Computed values

Formula	Symmetry	Theory	Remark	B/G	Longitudinal speed of sound [km s⁻¹]	S-wave velocity V_S [km s⁻¹]	v_m [km s⁻¹]	Θ_D [K]	κ_min [W m-1 K-1]
La8As3Se5	R-3m, no. 166	r2SCAN+rVV10	metallic, and in good metals electrons carry most of the heat	1.80	4.52	2.55	2.84	276	0.57